Calculated properties

Calculations on the point defect Hf(Dy) in DyPS₄ [I4₁/acd] (8a site (0, 0.25, 0.38), most favorable growth conditions for the defect) with r²SCAN with HSE06 band edges (remark: further charges may be stable) yield a ΔEf(q = +1) with the Fermi energy at the VBM of -0.47 eV and a ΔEf(q = -1) with the Fermi energy at the VBM of 4.27 eV.
With r²SCAN with HSE06 band edges, we obtain for N on Te's site in RhGeTe [Pbca] (in the growth that favours it most) a ΔEf(q = +1) with the Fermi energy at the VBM of 5.02 eV, a ΔEf(q = 0) with the Fermi energy at the VBM of 4.98 eV and a ΔEf(q = -1) with the Fermi energy at the VBM of 5.25 eV.
With r²SCAN+rVV10 with HSE06 band edges, we obtain for the point defect Ti(Al) in dehydroxylated pyrophyllite (Al₂Si₄O₁₁) [P1̄] (at the defect's most favorable μ limit) a ΔEf(q = +1) with the Fermi energy at the VBM of -2.55 eV, a ΔEf(q = -1) with the Fermi energy at the VBM of 6.96 eV and a ΔEf(q = -2) with the Fermi energy at the VBM of 12.96 eV.
Calculations on F on S's site in BaCu2GeS4 [P3121] (site 6c at 0.05 0.53 0.05, in the growth that favours it most) with r²SCAN with HSE06 band edges yield a ΔEf(q = +1) with the Fermi energy at the VBM of 0.60 eV, a ΔEf(q = 0) with the Fermi energy at the VBM of 2.19 eV and a ΔEf(q = -1) with the Fermi energy at the VBM of 3.18 eV.
Calculations on the point defect Mg(Y) in KBaYSi₂O₇ [P2₁/c] (at the defect's most favorable μ limit) with r²SCAN with HSE06 band edges (remark: further charges may be stable) yield a ΔEf(q = +1) with the Fermi energy at the VBM of 2.08 eV, a ΔEf(q = 0) with the Fermi energy at the VBM of 1.48 eV and a ΔEf(q = -1) with the Fermi energy at the VBM of 3.27 eV.
Calculations on terbium substituting for silver in orthorhombic AgAlO2 (chemical potentials set by the host's decomposition products) with r²SCAN with HSE06 band edges (remark: further charges may be stable) yield a ΔEf(q = +2) with the Fermi energy at the VBM of -0.70 eV.
Calculations on the point defect Cl(S) in P-phase Cu₂MoS₄ (at the defect's most favorable μ limit) with r²SCAN+rVV10 with HSE06 band edges yield a ΔEf(q = +1) with the Fermi energy at the VBM of 0.18 eV, a ΔEf(q = 0) with the Fermi energy at the VBM of 1.20 eV and a ΔEf(q = -1) with the Fermi energy at the VBM of 3.22 eV.
Calculations on the point defect Al(Ga) in chalcopyrite Ga₀.₅Al₀.₅N (at the defect's most favorable μ limit) with r²SCAN with HSE06 band edges yield a ΔEf(q = 0) with the Fermi energy at the VBM of -0.01 eV.